| Formula | Space group | experiment | Functional | Result |
|---|---|---|---|---|
| C15H18Cl2O | C2 | - | r²SCAN+rVV10 shifted to the HSE06 gap | refractive index nb at 589 nm 1.66; 589 nm refractive index along an indicatrix axis inclined at 18° to a 1.73; index of refraction at 589 nm for light polarized 19° from the c-axis 1.79 |
| Tl4Nd3DyS8 | R-3m | - | r²SCAN+rVV10 shifted to the HSE06 gap | ordinary-ray index of refraction at a wavelength of 589 nm 2.76; index of refraction along c at a wavelength of 589 nm 2.81 |
| KClF4 | I4/mcm | - | r²SCAN shifted to the HSE06 gap | ordinary-ray index of refraction at a wavelength of 589 nm 1.57; index of refraction along c at a wavelength of 589 nm 1.77 |
| Ba5IrBr5 | C2/m | - | r²SCAN+rVV10 shifted to the HSE06 gap | 589 nm refractive index along an indicatrix axis inclined at 6° to b 2.20; 589 nm refractive index along an indicatrix axis inclined at 8° to a 2.34; refractive index (589 nm, nearly ⊥ ab plane) 2.38 |
| K3Tm(PO4)2 | P21/m | - | r²SCAN shifted to the HSE06 gap | 589 nm refractive index along an indicatrix axis inclined at 20° to a 1.64; refractive index nb at 589 nm 1.65; index of refraction at 589 nm for light polarized 20° from the c-axis 1.66 |
| KBiCdCl6 | P-31c | - | r²SCAN shifted to the HSE06 gap + SOC | ordinary-ray index of refraction at a wavelength of 589 nm 1.95; index of refraction along c at a wavelength of 589 nm 1.91 |
| CaMn2O4 | I41/a | CaMn2O4 (marokite, Pbcm): refractive index = 2.42 (single crystal, at 589 nm, greatest principal value, approximate value), refractive index = 2.1 (single crystal, at 589 nm, least principal value, approximate value) | r²SCAN+U shifted to the HSE06 gap | ordinary-ray index of refraction at a wavelength of 589 nm 2.04; index of refraction along c at a wavelength of 589 nm 2.20 |
| PdAuF5 | P-1 | - | r²SCAN shifted to the HSE06 gap | 589 nm refractive index along an indicatrix axis inclined at 58° to a 2.05; index of refraction at 589 nm for light polarized 35° from the c-axis 2.62; 589 nm refractive index along an indicatrix axis inclined at 37° to b 2.77 |
| Li2MoCl6 | R-3 | - | r²SCAN+U+rVV10 shifted to the HSE06 gap | ordinary-ray index of refraction at a wavelength of 589 nm 2.07; index of refraction along c at a wavelength of 589 nm 2.11 |
| NiF3 | C2/m | - | r²SCAN+U+rVV10 shifted to the HSE06 gap | index of refraction at 589 nm for light polarized 20° from the c-axis 1.57; 589 nm refractive index along an indicatrix axis inclined at 45° to a 1.85; refractive index nb at 589 nm 1.94 |
| AuInSnSe3 | Cmcm | - | r²SCAN+rVV10 shifted to the HSE06 gap | refractive index n along [100] at λ = 589 nm 4.41; refractive index nb at 589 nm 4.79; index of refraction along c at a wavelength of 589 nm 4.98 |
| Ga3BN4 | Cm | - | r²SCAN shifted to the HSE06 gap | 589 nm refractive index along an indicatrix axis inclined at 26° to a 2.27; refractive index nb at 589 nm 2.27; index of refraction at 589 nm for light polarized 53° from the c-axis 2.31 |
| C8H8N2O | P-1 | - | r²SCAN+rVV10 shifted to the HSE06 gap | 589 nm refractive index along an indicatrix axis inclined at 32° to a 1.53; index of refraction at 589 nm for light polarized 27° from the c-axis 1.90; 589 nm refractive index along an indicatrix axis inclined at 27° to b 2.17 |
| CsRbInCl3 | C2/m | - | r²SCAN+rVV10 shifted to the HSE06 gap | refractive index at 589 nm for light polarized almost perpendicular to the bc plane 1.84; refractive index nb at 589 nm 1.86; index of refraction at 589 nm for light polarized 8° from the c-axis 2.08 |
| C18H6Mg3O12 | R-3 | - | r²SCAN+rVV10 shifted to the HSE06 gap | ordinary-ray index of refraction at a wavelength of 589 nm 2.04; index of refraction along c at a wavelength of 589 nm 1.56 |
| TbErCu2O4 | P-3m1 | - | r²SCAN shifted to the HSE06 gap | ordinary-ray index of refraction at a wavelength of 589 nm 2.21; index of refraction along c at a wavelength of 589 nm 2.02 |
| RbYZnSe3 | Cmcm | - | r²SCAN+rVV10 shifted to the HSE06 gap | refractive index n along [100] at λ = 589 nm 2.47; refractive index nb at 589 nm 2.32; index of refraction along c at a wavelength of 589 nm 2.48 |
| PbCrNbO6 | P-31c | - | r²SCAN+U shifted to the HSE06 gap | ordinary-ray index of refraction at a wavelength of 589 nm 2.90; index of refraction along c at a wavelength of 589 nm 2.92 |
| NdZnSbO | P4/nmm | - | r²SCAN shifted to the HSE06 gap | ordinary-ray index of refraction at a wavelength of 589 nm 3.84; index of refraction along c at a wavelength of 589 nm 3.51 |
| Cu2Ga2Te3Se | C2 | - | r²SCAN+rVV10 shifted to the HSE06 gap | index of refraction at 589 nm for light polarized 47° from the c-axis 3.74; refractive index nb at 589 nm 3.80; 589 nm refractive index along an indicatrix axis inclined at 21° to a 3.91 |
| K3NaP2O6F2 | P-3m1 | - | r²SCAN shifted to the HSE06 gap | ordinary-ray index of refraction at a wavelength of 589 nm 1.51; index of refraction along c at a wavelength of 589 nm 1.49 |
| Tl2AgFeF6 | R-3 | - | r²SCAN+U shifted to the HSE06 gap | ordinary-ray index of refraction at a wavelength of 589 nm 1.84; index of refraction along c at a wavelength of 589 nm 1.86 |
| C4H2CsN3O4 | P21/c | - | r²SCAN+rVV10 shifted to the HSE06 gap | index of refraction at 589 nm for light polarized 40° from the c-axis 1.49; refractive index nb at 589 nm 1.82; 589 nm refractive index along an indicatrix axis inclined at 45° to a 1.86 |
| KAg2RhCl6 | R-3 | - | r²SCAN+rVV10 shifted to the HSE06 gap | ordinary-ray index of refraction at a wavelength of 589 nm 1.98; index of refraction along c at a wavelength of 589 nm 1.88 |